DFT results

Mg$_{2}$WRh$_{3}$ (No. 123)
functional: r2SCAN meta-GGA
ε$_{2}$ at 0.5 eV excluding the intraband (Drude) term: 42
ε$_{2}$ at 0.75 eV excluding the intraband (Drude) term: 29
ε$_{2}$ at 1 eV excluding the intraband (Drude) term: 29
ε$_{2}$ at 1.25 eV excluding the intraband (Drude) term: 34
ε$_{2}$ at 1.5 eV excluding the intraband (Drude) term: 31
ε$_{2}$ at 2 eV excluding the intraband (Drude) term: 21

TiP2 (P4/nmm)
functional: r2SCAN meta-GGA
ε$_{2}$ at 0.5 eV excluding the intraband (Drude) term: 26
ε$_{2}$ at 0.75 eV excluding the intraband (Drude) term: 21
ε$_{2}$ at 1 eV excluding the intraband (Drude) term: 18
ε$_{2}$ at 1.25 eV excluding the intraband (Drude) term: 20
ε$_{2}$ at 1.5 eV excluding the intraband (Drude) term: 27
ε$_{2}$ at 2 eV excluding the intraband (Drude) term: 27

YSc3P4 (Cmmm)
functional: r2SCAN meta-GGA
ε$_{2}$ at 0.5 eV excluding the intraband (Drude) term: 1.9
ε$_{2}$ at 0.75 eV excluding the intraband (Drude) term: 0.41
ε$_{2}$ at 1 eV excluding the intraband (Drude) term: 4.8
ε$_{2}$ at 1.25 eV excluding the intraband (Drude) term: 16
ε$_{2}$ at 1.5 eV excluding the intraband (Drude) term: 15
ε$_{2}$ at 2 eV excluding the intraband (Drude) term: 13

SrPdIn$_{4}$ (No. 63)
functional: r2SCAN meta-GGA
ε$_{2}$ at 3 eV excluding the intraband (Drude) term: 8.6
ε$_{2}$ at 5 eV excluding the intraband (Drude) term: 4.1

Pt$_{12}$Zn$_{3}$Ga (No. 123)
functional: r2SCAN meta-GGA
ε$_{2}$ at 0.5 eV excluding the intraband (Drude) term: 61
ε$_{2}$ at 0.75 eV excluding the intraband (Drude) term: 39
ε$_{2}$ at 1 eV excluding the intraband (Drude) term: 36
ε$_{2}$ at 1.25 eV excluding the intraband (Drude) term: 32
ε$_{2}$ at 1.5 eV excluding the intraband (Drude) term: 29
ε$_{2}$ at 2 eV excluding the intraband (Drude) term: 32

YNiRh$_{2}$Ga$_{4}$ (No. 166)
functional: r2SCAN meta-GGA
ε$_{2}$ at 3 eV excluding the intraband (Drude) term: 11
ε$_{2}$ at 5 eV excluding the intraband (Drude) term: 7.5

ScRhPdCu (No. 47)
functional: r2SCAN meta-GGA
ε$_{2}$ at 0.5 eV excluding the intraband (Drude) term: 21
ε$_{2}$ at 0.75 eV excluding the intraband (Drude) term: 19
ε$_{2}$ at 1 eV excluding the intraband (Drude) term: 15
ε$_{2}$ at 1.25 eV excluding the intraband (Drude) term: 18
ε$_{2}$ at 1.5 eV excluding the intraband (Drude) term: 16
ε$_{2}$ at 2 eV excluding the intraband (Drude) term: 31

GeP (No. 160)
functional: r2SCAN+rVV10
ε$_{2}$ at 3 eV excluding the intraband (Drude) term: 8.1
ε$_{2}$ at 5 eV excluding the intraband (Drude) term: 14